DFT results

When V₃Se₂S₄ (space group P3m1) is calculated with r2SCAN+rVV10, the convex hull distance ΔE_hull is 66 meV atom⁻¹, the cohesive energy is 4.58 eV atom⁻¹ and the crystal density is 4.23 g/cm^3.
We ran r2SCAN+rVV10 on Tl2YUS4 (space group P2/m) and found that its convex hull distance ΔE_hull is 33 meV atom⁻¹, its cohesive energy is 4.95 eV atom⁻¹, its crystal density is 6.79 g/cm^3 and its formation enthalpy with spin-orbit coupling is -1.476 eV atom⁻¹.
We ran r2SCAN+rVV10 on In₂ThCl₆ (space group P2₁/c) and found that its convex hull distance ΔE_hull is 61 meV atom⁻¹, its cohesive energy is 4.01 eV atom⁻¹, its crystal density is 3.92 g/cm^3 and its formation enthalpy with spin-orbit coupling is -1.838 eV atom⁻¹.
When YPuNBr₃ (space group C2/m) is calculated with r2SCAN+rVV10, the convex hull distance ΔE_hull is 11 meV atom⁻¹, the cohesive energy is 4.88 eV atom⁻¹, the crystal density is 6.22 g/cm^3 and the formation enthalpy with spin-orbit coupling is -1.982 eV atom⁻¹.
When Cs₂Cu₃SnF₁₂ (space group P2₁/c) is calculated with r2SCAN+U, the convex hull distance ΔE_hull is 0.0 meV atom⁻¹, the crystal density is 4.53 g/cm^3 and the formation enthalpy with spin-orbit coupling is -2.454 eV atom⁻¹.
We ran r2SCAN on NaMg₄P₃ (space group R-3m) and found that its convex hull distance ΔE_hull is 35 meV atom⁻¹, its cohesive energy is 3.03 eV atom⁻¹ and its crystal density is 2.07 g/cm^3.
We ran r2SCAN on NaMn(SeO₄)₂ (space group C2/m) and found that its convex hull distance ΔE_hull is 54 meV atom⁻¹, its cohesive energy is 3.86 eV atom⁻¹ and its crystal density is 3.83 g/cm^3.
We ran r2SCAN on CuTcO₄ (space group Cmcm) and found that its convex hull distance ΔE_hull is 0.0 meV atom⁻¹, its cohesive energy is 4.87 eV atom⁻¹ and its crystal density is 4.79 g/cm^3.
We ran r2SCAN on K₂MgCuH₅ (space group Cmc2₁) and found that its convex hull distance ΔE_hull is 74 meV atom⁻¹, its cohesive energy is 2.32 eV atom⁻¹ and its crystal density is 2.17 g/cm^3.
We ran r2SCAN on SrMg₂F₆ (space group P-31m) and found that its convex hull distance ΔE_hull is 21 meV atom⁻¹, its cohesive energy is 5.11 eV atom⁻¹ and its crystal density is 3.39 g/cm^3.
When Cs2YScTe4 (space group P2/m) is calculated with r2SCAN+rVV10, the convex hull distance ΔE_hull is 9 meV atom⁻¹, the cohesive energy is 4.09 eV atom⁻¹, the crystal density is 5.08 g/cm^3 and the formation enthalpy with spin-orbit coupling is -1.563 eV atom⁻¹.
We ran r2SCAN on Tl2ScNb6Cl18 (space group R-3) and found that its convex hull distance ΔE_hull is 3 meV atom⁻¹, its cohesive energy is 4.21 eV atom⁻¹, its crystal density is 4.34 g/cm^3 and its formation enthalpy with spin-orbit coupling is -1.602 eV atom⁻¹.
We ran r2SCAN+rVV10 on Cs₂TaI₄Br₂ (space group C2/m) and found that its convex hull distance ΔE_hull is 0.0 meV atom⁻¹, its cohesive energy is 3.36 eV atom⁻¹, its crystal density is 5.17 g/cm^3 and its formation enthalpy with spin-orbit coupling is -1.272 eV atom⁻¹.
We ran r2SCAN+rVV10 on CsKPuCl₆ (space group P-31c) and found that its convex hull distance ΔE_hull is 62 meV atom⁻¹, its cohesive energy is 3.72 eV atom⁻¹, its crystal density is 3.12 g/cm^3 and its formation enthalpy with spin-orbit coupling is -2.260 eV atom⁻¹.
When Li₂BaIrCl₈ (space group P-1) is calculated with r2SCAN+rVV10, the convex hull distance ΔE_hull is 61 meV atom⁻¹, the cohesive energy is 3.66 eV atom⁻¹, the crystal density is 3.61 g/cm^3 and the formation enthalpy with spin-orbit coupling is -1.705 eV atom⁻¹.
In the lab, BiPO4 (P21/m) shows a density of 6.323 g/cm³. In the lab, BiPO4 (monoclinic, P21/c) shows a formation enthalpy of -1173 kJ/mol. When BiPO4 (space group I41/amd) is calculated with r2SCAN, the convex hull distance ΔE_hull is 31 meV atom⁻¹, the cohesive energy is 4.90 eV atom⁻¹, the crystal density is 6.43 g/cm^3 and the formation enthalpy with spin-orbit coupling is -1.958 eV atom⁻¹.